Simulation summary

| Formula | Symmetry | Theory | Average self-force constant of Ba [N/m] | Average self-force constant of Mg [N/m] | Average self-force constant of Ta [N/m] | Average self-force constant of O [N/m] |
|---|---|---|---|---|---|---|
| Ba$_{3}$MgTa$_{2}$O$_{9}$ (barium magnesium tantalate) | P-3m1 | DFT-r2SCAN | 116 | 140 | 509 | 188 |